DFT results

Task: estimate the r²SCAN+rVV10 result for rhombohedral Ca2S (space group R-3m).
Answer: Re ε_r at 633 nm wavelength -3.4 and optical dielectric constant (imaginary part, 633 nm) 2.4

Q: What does r²SCAN give for monoclinic IrIn (space group C2/m)?
A: The Re ε_r at 633 nm wavelength is -1.6 and the optical dielectric constant (imaginary part, 633 nm) is 19.

Q: What does r²SCAN give for tetragonal Ti4FeRh5 (space group P4/mmm)?
A: The Re ε_r at 633 nm wavelength is 7.6 and the optical dielectric constant (imaginary part, 633 nm) is 19.

Q: What does r²SCAN give for orthorhombic Y2ZnGa3 (space group Imm2)?
A: The Re ε_r at 633 nm wavelength is 0.63 and the optical dielectric constant (imaginary part, 633 nm) is 15.

Task: estimate the r²SCAN result for tetragonal Ba2Zn4Sn3Ge (space group P-4m2).
Answer: Re ε_r at 633 nm wavelength 8.2 and optical dielectric constant (imaginary part, 633 nm) 23

Q: What does r²SCAN give for tetragonal TiPdAg (space group I4mm)?
A: The Re ε_r at 633 nm wavelength is 6.9 and the optical dielectric constant (imaginary part, 633 nm) is 16.

Task: estimate the r²SCAN result for tetragonal Y5RhS4 (space group I4/mmm).
Answer: Re ε_r at 633 nm wavelength -2.1 and optical dielectric constant (imaginary part, 633 nm) 5.9

Q: What does r²SCAN give for orthorhombic LaMgCu (space group Pmma)?
A: The Re ε_r at 633 nm wavelength is -9.3 and the optical dielectric constant (imaginary part, 633 nm) is 16.

Task: estimate the r²SCAN result for tetragonal Cu2IrGa (space group P4/mmm).
Answer: Re ε_r at 633 nm wavelength -7.3 and optical dielectric constant (imaginary part, 633 nm) 18

Q: What does r²SCAN give for monoclinic ordered YSn0.5Ge0.5 (space group P2_1/m)?
A: The Re ε_r at 633 nm wavelength is 9.0 and the optical dielectric constant (imaginary part, 633 nm) is 13.

Task: estimate the r²SCAN result for Sc2Pd2Bi (space group P4/mbm).
Answer: Re ε_r at 633 nm wavelength -0.89 and optical dielectric constant (imaginary part, 633 nm) 23

Q: What does r²SCAN give for RuRh5Pt2 (space group I4/mmm)?
A: The Re ε_r at 633 nm wavelength is -33 and the optical dielectric constant (imaginary part, 633 nm) is 32.